Calculated properties

DFT (r2SCAN) run on SnAlS2 [R-3m] finished: mean imaginary part of the interband dielectric function from 800 to 2500 nm = 4.8